Simulation summary

Calculations on C13H15N3S (Cc, monoclinic) with r²SCAN+rVV10 shifted to the HSE06 gap yield a refractive index at 589 nm (at 46° from a) of 1.82, a refractive index at 589 nm (along b) of 1.91 and a refractive index at 589 nm (at 23° from c) of 1.97.
Calculations on a nitrogen monovacancy (V_N) in Ga3AlN4 (P-43m, cubic) with r²SCAN with HSE06 band edges yield a zero phonon line (electron capture at charge +2) of 3.09 eV, a relaxation energy (electron capture at charge +2) of 0.85 eV, a mean phonon energy (electron capture at charge +2) of 44 meV, a lower bound on the Huang Rhys factor (electron capture at charge +2) of 19.5, a classical barrier to nonradiative capture (electron capture at charge +2) of 1.46 eV and an emission peak if radiative (electron capture at charge +2) of 2.23 eV.